1. hexagonal TmHg₃ (P6₃/mmc, no. 194): r2SCAN meta-GGA shear modulus 16.9 GPa, Young's modulus 47.1 GPa, Poisson ratio 0.39, density 14.1 g/cm³, hydrostatic bulk modulus 72.5 GPa, universal anisotropy index 0.90
2. La3NiPd (C2/m): r²SCAN+rVV10 shear modulus 14 GPa, Young's modulus 37 GPa
3. orthorhombic BaRhGa₄ (Pmma, no. 51): r2SCAN meta-GGA shear modulus 30.1 GPa, Young's modulus 77.1 GPa, Poisson ratio 0.28, density 6.79 g/cm³, hydrostatic bulk modulus 56.9 GPa, universal anisotropy index 0.62
4. Zr4Fe3Ru (P4/mmm): r2SCAN meta-GGA shear modulus 66.1 GPa, Young's modulus 172 GPa, Poisson ratio 0.30, density 7.98 g/cm³, hydrostatic bulk modulus 144 GPa, universal anisotropy index 0.91
5. monoclinic NiMnSe₄ (P2/m, no. 10): r²SCAN+rVV10 shear modulus 21.5 GPa, Young's modulus 56.0 GPa, Poisson ratio 0.30, density 6.08 g/cm³, hydrostatic bulk modulus 38.9 GPa, universal anisotropy index 4.2
6. rhombohedral MgMnF₆ (R3̄, no. 148): r²SCAN+U shear modulus 38 GPa, Young's modulus 82 GPa
7. tetragonal Rb₂PdH₄ (P4₂/mnm, no. 136): r2SCAN meta-GGA shear modulus 6.6 GPa, Young's modulus 17.1 GPa, Poisson ratio 0.30, density 3.17 g/cm³, hydrostatic bulk modulus 14.2 GPa, universal anisotropy index 0.10
8. cubic MgSc₂O₄ (Fd3̄m, no. 227): r2SCAN meta-GGA shear modulus 81 GPa, Young's modulus 207 GPa
9. tetragonal Mg₅NiRh₄ (P4/mmm, no. 123): r2SCAN meta-GGA shear modulus 63.5 GPa, Young's modulus 162 GPa, Poisson ratio 0.28, density 6.75 g/cm³, hydrostatic bulk modulus 121 GPa, universal anisotropy index 0.33
10. monoclinic NaGe₂VO₆ (C2/c, no. 15): r2SCAN meta-GGA shear modulus 53 GPa, Young's modulus 135 GPa
11. monoclinic AgMgF₄ (P2₁/c, no. 14): r2SCAN meta-GGA shear modulus 28.6 GPa, Young's modulus 77.3 GPa, Poisson ratio 0.35, density 4.61 g/cm³, hydrostatic bulk modulus 81.7 GPa, universal anisotropy index 3.1
12. cubic LuNi (Pm3̄m, no. 221): r2SCAN meta-GGA shear modulus 49 GPa, Young's modulus 127 GPa